{"compound": "orthorhombic Ca₂GeO₄", "space_group": "Pbam, #55", "method": "PBEsol", "K_0 [GPa]": 138}
{"compound": "monoclinic Ni₃Sn(PO₄)₄", "space_group": "Pm, #6", "method": "r2SCAN+U", "K_0 [GPa]": 64}
{"compound": "RhIr(BO3)2", "space_group": "R-3", "method": "r2SCAN", "K_0 [GPa]": 237}
{"compound": "cubic IrPTe", "space_group": "P2₁3, #198", "method": "r2SCAN", "K_0 [GPa]": 168}